First-principles data

r2SCAN+rVV10 shifted to the HSE06 gap predicts that AsPSe₄ (space group C2/c, no. 15) has a computed absorption threshold measured from the band-gap energy of 0.37 eV, an E_onset (direct absorption, α = 10/μm) of 1.92 eV, an α at 589 nm (direct transitions only) of 17 per μm and an ideal solar cell efficiency for a 0.5 μm thick absorber with direct absorption only of 20.4 %.

HSE gives holes in HoAl3 (space group Pm-3m) a thermoelectric power (TEP) at 300 K with doping of 1e+18 per cubic centimetre of 0 μV K⁻¹, a thermoelectric power (TEP) at 300 K with doping of 1e+19 per cubic centimetre of 0 μV K⁻¹, a thermoelectric power (TEP) at 300 K with doping of 1e+20 per cubic centimetre of 0 μV K⁻¹ and a thermoelectric power (TEP) at 300 K with doping of 1e+21 per cubic centimetre of 0 μV K⁻¹.

HSE gives CsInO₂ (space group Pna2₁, no. 33) a computed energy band gap of 3.45 eV.

r2SCAN with HSE06 band edges gives a lanthanum dopant on a calcium site (La_Ca) in Ca₄Ta₂O₉ (space group P2₁/c, no. 14) (site 4e, (x, y, z) = (0.29, 0.5, 0.77), μ limit with the lowest defect E_form) (remark: further charges may be stable) a defect formation enthalpy with the Fermi energy at midgap of -1.43 eV.

GGA-PBEsol predicts that CoSbTe (space group Pmn21) has a computed energy band gap of 0.00 eV.

r²SCAN gives tetragonal spinel LiZnNbO₄ (remark: signs depend on the cell's orientation) an electronic contribution to the Pockels coefficient r41 of 0.00 pm/V.

HSE gives MgGa₂Al₂ (space group I4/mmm, no. 139) a computed energy band gap of 0.00 eV.

r²SCAN predicts that BaAu4Ge2 (space group C2/m) has an elastic modulus c46 of -0.5 GPa.